Simulation summary

At the r²SCAN level, Hf3ZrW2Si6C12 (P31m) shows a conventional cell volume of 302.4 Å³, a number of formula units Z of 1 and a volume per atom of 12.60 Å³. According to GGA-PBEsol, TaV2C (Cmcm) has a unit cell volume of 186.3 Å³ and a number of formula units Z of 4. At the PBE+D3(BJ) level, Se8S (P1) shows a conventional cell volume (Z = 1) of 216.4 Å³. According to r2SCAN+rVV10, Si2ON2 (Cmc21) has a unit cell volume (Z = 4) of 235.6 Å³. According to r2SCAN+U, CrThI4Br2 (Immm) has a cell volume (16 atoms) of 861.9 Å³ and a volume per atom of 53.87 Å³. At the rev-vdW-DF2 level, ordered Sn0.25Si0.25Ge0.5 (P-4m2) shows a unit cell volume (4 atoms) of 102.2 Å³. At the r²SCAN level, Al2AuCu9 (P-3m1) shows a volume of the conventional unit cell (Z = 1) of 149.5 Å³. At the r²SCAN level, ScAl2B6 (P6/mmm) shows a conventional cell volume (Z = 1) of 80.10 Å³ and a volume per atom of 8.900 Å³. According to GGA-PBEsol, SrZn4Pd (P-6m2) has a unit-cell volume (Z = 1) of 107.1 Å³. At the r2SCAN+rVV10 level, La2SnSe (Cmcm) shows a volume of the unit cell of 483.2 Å³ and a number of atoms in the cell of 16. According to GGA-PBEsol, TiO2 (Pnma) has a volume of the unit cell (Z = 4) of 198.6 Å³. According to r2SCAN+U, Sr4LaTi5O15 (C2/m) has a volume of the unit cell (Z = 2) of 601.5 Å³ and a volume per atom of 12.03 Å³.